Simulation summary

formula; space group; system; functional; density of states within about 0.4 eV of the Fermi level [states/eV per atom]
Ca6RhPt; Amm2, orthorhombic; neutral Ca-site vacancy (site 2 of 4), 24-atom cell; DFT (PBEsol); 0.570
Ca5Al4; C2/m; neutral Al vacancy (next to 1 Al), 36-atom cell; DFT (PBEsol); 0.745